Computed values

PBEsol gives VP in I4$_{1}$md a cell volume V (Z = 4) of 102.9 Å³. r2SCAN gives Fe2Al3 in I4/mmm a cell volume V of 123.8 Å³ and a number of formula units Z of 2.